Calculated properties

At the r²SCAN level, C2GeSbTi4 (P-6m2) shows an interband imaginary permittivity ε″ at 3 eV of 12 and an interband imaginary permittivity ε″ at 5 eV of 12.

According to r2SCAN+rVV10 with HSE06 band edges, a silicon-site vacancy (V_Si) in ScSiTe3 (P-31m) (remark: further charges may be stable) has an E(2+/+) - E_VBM of 0.25 eV, an E_CBM - E(2+/+) of 0.99 eV, an E(+/0) - E_VBM of 0.47 eV, an E_CBM - E(+/0) of 0.77 eV, an E(0/2−) - E_VBM of 0.67 eV and an E_CBM - E(0/2−) of 0.57 eV.

At the r²SCAN level, CaCu2Mg4 (P4_2/mnm) shows a volume-normalized absorption cross section of a small nanosphere in water (400–700 nm) of 17 μm²/μm³ and a volume-normalized absorption cross section of a small nanosphere in water (700–1350 nm) of 2.6 μm²/μm³.

At the r2SCAN with HSE06 band edges level, Tm on Ag's site in Ag2MgSnS4 (I-4) (site 2c at 0 0.5 0.25) shows a N_unpaired (excluding 4f, q = +2) of 0.00, a N_unpaired (excluding 4f, q = +1) of 1 and a N_unpaired (excluding 4f, q = 0) of 0.00.

At the r²SCAN level, a neutral palladium-site vacancy (V_Pd) in Pd5Y3 (Cmcm) (site 8g at 0.22 0.78 0.25, Pd-rich) shows a defect formation energy of 1.64 eV.

According to r²SCAN, aluminium arsenite (Pnma) has a magnetization M of 0.00 μB per atom.

At the r²SCAN level, HfTiAs2Te2 (Imm2) shows an opaque-surface solar absorptance α_sol of 49 %, a T_vis of a 10 nm film of 26 %, a spectral width of the hyperbolic regime of 0.00 eV and a mean imaginary part of the interband dielectric function from 800 to 2500 nm of 29.

At the r2SCAN+U level, K3Np2O9Pa (C2) shows an E_hull of 24 meV per atom and a calculated density of 6.65 g cm⁻³.

At the r²SCAN level, GeN2V4Zn (P-6m2) shows a Drude plasma energy ħΩ_p of 2.68 eV, an rms electron group velocity at EF of 2.66 ×10⁵ m/s, a resistivity–mean free path product (ρλ) of 20.6 ×10⁻¹⁶ Ω m², a ħω_p,min of 1.09 eV, a ħω_p (max) of 3.19 eV and a ρ × λ (best axis) of 14.9 ×10⁻¹⁶ Ω m².

According to r2SCAN+rVV10, CsSnICl2 (P21/m) has a principal component of the electric field gradient at the cesium site of 1.11 ×10²¹ V/m², an EFG asymmetry parameter η at the Cs site of 0.32, an absolute value of the nuclear quadrupole coupling constant of cesium of 0.092 MHz, a highest Cs NQR frequency of 0.020 MHz, a principal component of the electric field gradient at the tin site of -14.8 ×10²¹ V/m² and an EFG asymmetry parameter η at the Sn site of 0.10.

At the HSE06 with spin–orbit coupling level, electron transport in Ba2H6Pt (Cmce) shows an absolute Seebeck coefficient S(T = 300 K) at doping level N = 1e+18 cm⁻³ of -530 uV/K, an absolute Seebeck coefficient S(T = 300 K) at doping level N = 1e+19 cm⁻³ of -334 uV/K, an absolute Seebeck coefficient S(T = 300 K) at doping level N = 1e+20 cm⁻³ of -158 uV/K and an absolute Seebeck coefficient S(T = 300 K) at doping level N = 1e+21 cm⁻³ of -54 uV/K.

At the HSE06 level, LiThAsO (P4/nmm) shows a computed energy gap of 1.12 eV.

At the r²SCAN level, Au6HfSc (C2/m) shows a CIELAB lightness L* of 73, an a* of 5, a colour coordinate b* of 6 and a CIE 1976 a,b chroma of 8.

At the r²SCAN level, potassium nitrite (P2_1/c) shows a maximum phonon frequency of 1360 cm⁻¹, an average phonon frequency of 379 cm⁻¹, a Debye temperature from the mean phonon frequency of 726 K, a largest gap in the vibrational density of states (VDOS) of 595 cm⁻¹, a zero-point vibrational energy of 70.4 meV per atom and a specific isochoric heat capacity cv at T = 298 K of 0.895 J/(g K).

At the r²SCAN level, Na3Sc3GeO8 (R-3m) shows an E_hull of 51 meV per atom, an E_coh of 5.64 eV atom⁻¹ and a calculated density of 3.72 g cm⁻³.

At the r2SCAN+rVV10 level, the (010) facet of STe4Zn5 (Imm2) (Te termination above Zn and Zn, from the bulk band edges) shows a surface electron affinity χ of 3.78 eV.